First-principles data

[r2SCAN meta-GGA] La2ScAu2 [P4/mbm, no. 127]: net magnetic moment per formula unit = 0.16 μB
[r2SCAN meta-GGA] Ni11Ir [P4/nmm, no. 129] (remark: the magnetic order is undecided): total magnetic moment = 8.39 μB/formula unit
[r2SCAN+rVV10] VRe2O8 [P-3m1] (remark: other calculations of this phase find no net moment): magnetic moment = 3.00 μB per formula unit
[r2SCAN meta-GGA] TaNbSi2N6 [Pbcn, no. 60]: net moment = 0.00 μB/formula unit
[r2SCAN+U] Cu2NiTiO4 [P2/m, no. 10]: magnetic moment = 0.00 μB per formula unit
[r2SCAN meta-GGA] RbMnSb [P4/nmm, no. 129]: total magnetic moment = 0.00 μB/formula unit
[r2SCAN meta-GGA] MgNb2B6 [P6/mmm, no. 191]: magnetic moment = 0.00 μB per formula unit
[r2SCAN meta-GGA] Hf4NH5 [R3m]: net magnetic moment per formula unit = 0.00 μB